| Crystal | Symmetry | System | Functional | Remark | Result |
|---|---|---|---|---|---|
| ScTaO4 | Pnc2 | interstitial O, in the growth that favours it most | r2SCAN with HSE06 band edges | further charges may be stable | formation energy E$_f$ of the defect with charge +1 for a Fermi level at the top of the valence band 1.84 eV; formation energy E$_f$ of the defect with charge 0 for a Fermi level at the top of the valence band 2.91 eV; formation energy E$_f$ of the defect with charge -1 for a Fermi level at the top of the valence band 5.90 eV; formation energy E$_f$ of the defect with charge -2 for a Fermi level at the top of the valence band 8.02 eV |
| LaSbS$_2$Br$_2$ | P2$_1$/c, no. 14 | N$_{S}$ center, crystallographic site 4e at (0.16, 0.67, 0.8), synthesis conditions most favoring the defect | r2SCAN+rVV10 with HSE06 band edges | - | formation energy E$_f$ of the defect with charge +1 for a Fermi level at the top of the valence band 2.41 eV; formation energy E$_f$ of the defect with charge 0 for a Fermi level at the top of the valence band 3.10 eV; formation energy E$_f$ of the defect with charge -1 for a Fermi level at the top of the valence band 3.79 eV |
| Cu2CdGeTe4 | I-42m | Ge on Cu's site, in the growth that favours it most | r2SCAN+rVV10 with HSE06 band edges | further charges may be stable | formation energy E$_f$ of the defect with charge +2 for a Fermi level at the top of the valence band 1.01 eV; formation energy E$_f$ of the defect with charge +1 for a Fermi level at the top of the valence band 0.91 eV; formation energy E$_f$ of the defect with charge 0 for a Fermi level at the top of the valence band 1.57 eV |
| ThNBr | P4/nmm | Mn on Th's site, in the growth that favours it most | r2SCAN+rVV10 with HSE06 band edges | further charges may be stable | formation energy E$_f$ of the defect with charge +3 for a Fermi level at the top of the valence band 1.82 eV; formation energy E$_f$ of the defect with charge +2 for a Fermi level at the top of the valence band 1.61 eV; formation energy E$_f$ of the defect with charge 0 for a Fermi level at the top of the valence band 2.51 eV; formation energy E$_f$ of the defect with charge -1 for a Fermi level at the top of the valence band 3.00 eV; formation energy E$_f$ of the defect with charge -2 for a Fermi level at the top of the valence band 5.84 eV |
| Er3CuSnS7 | P63 | Cu vacancy, in the growth that favours it most | r2SCAN with HSE06 band edges | - | formation energy E$_f$ of the defect with charge +1 for a Fermi level at the top of the valence band 0.84 eV; formation energy E$_f$ of the defect with charge -1 for a Fermi level at the top of the valence band 1.65 eV |
| MgCdSi2P4 | I-4 | Cd on Mg's site, in the growth that favours it most | r2SCAN with HSE06 band edges | - | formation energy E$_f$ of the defect with charge +2 for a Fermi level at the top of the valence band 0.78 eV; formation energy E$_f$ of the defect with charge +1 for a Fermi level at the top of the valence band 0.27 eV; formation energy E$_f$ of the defect with charge 0 for a Fermi level at the top of the valence band 0.04 eV |
| tellurium (Te) | R$\bar{3}$, no. 148 | Te$_{i}$ center, under the most favorable growth conditions for the defect | r2SCAN+rVV10 with HSE06 band edges | - | formation energy E$_f$ of the defect with charge 0 for a Fermi level at the top of the valence band 1.22 eV; formation energy E$_f$ of the defect with charge -2 for a Fermi level at the top of the valence band 2.39 eV |
| Zn$_2$HgSe$_3$ | Cc, no. 9 | V$_{Hg}$ center, under the most favorable growth conditions for the defect | r2SCAN+rVV10 with HSE06 band edges | - | formation energy E$_f$ of the defect with charge +2 for a Fermi level at the top of the valence band 1.70 eV; formation energy E$_f$ of the defect with charge +1 for a Fermi level at the top of the valence band 2.74 eV; formation energy E$_f$ of the defect with charge 0 for a Fermi level at the top of the valence band 2.05 eV; formation energy E$_f$ of the defect with charge -2 for a Fermi level at the top of the valence band 2.76 eV |